Computed values

Within DFT-HSE06, Mg2TeSe (R3m) is found to have a complexity factor of the electrons in HSE06 of 1, an electron mass in HSE06, in the lightest direction of 0.21 mₑ, an electron mass in HSE06, in the heaviest direction of 0.22 mₑ, a least vertical distance from the electrons' band to the next, near its edge, in HSE06 of 1.81 eV, an assured complexity factor of the electrons in HSE06 of 1 and an assured density-of-states mass of the electrons in HSE06 of 0.21 mₑ.